Simulation summary

r2SCAN+rVV10 predicts that the (110) surface of Al2BiAs (space group I-42d) (ending in Al over BiAs) has an energy separation of unfilled surface states below the conduction-band bottom of 0.38 eV and a tensile surface stress τ averaged over in-plane directions of 0.6 N/m.
r2SCAN predicts that trigonal Th2N2S (space group P-3m1, trigonal) (absolute temperature 300 K) has a phonon frequency at 50% of cumulative κ_lat (grain size 100 nm) of 83 cm⁻¹ and a phonon frequency at 90% of cumulative κ_lat (grain size 100 nm) of 172 cm⁻¹.
r2SCAN+rVV10 predicts that AcIn2PuTe4 (space group P2/m) has an unsigned on-site spin magnetic moment (Pu, w/ SOC) of 4.85 μ_B.
PBEsol predicts that orthorhombic InB3AsSb3 (space group Pmm2, orthorhombic) has a heat of formation of 0.35 eV atom⁻¹.
r2SCAN+rVV10 gives manganese at an interstitial site (Mn_i) in tetragonal Hg3BeSe4 (space group I-42m, tetragonal) a V(host + one Mn atom) − V(host) of 16.8 Å^3 and a Δμ_tot of the cell upon incorporation of a single Mn atom of 4.87 μ_B.
r2SCAN gives an oxygen-on-fluorine substitution (OF) in cubic Fr2CuF6 (space group Fm-3m, cubic) (substitution level 1/24) (remark: doubtful: the cells may differ in a second way, such as a distortion that only some of them made, so their differences needn't come from the stated change) a DOS within ~0.4 eV of E_F of 0.288 states/eV per atom.
PBEsol gives rhombohedral Co4NiAg3 (space group R-3m, rhombohedral) a DOS within ~0.2 eV of E_F of 1.154 states/eV per atom, a spin polarization ratio near the Fermi energy of -74.32 % and a maximum atom-resolved spin moment of 1.834 μ_B.
r2SCAN predicts that tetragonal IrIn6 (space group P4/mmm, tetragonal) (under 1 GPa pressure) has a min. optical phonon freq. at Γ (imag. as negative) of 19.24 cm⁻¹.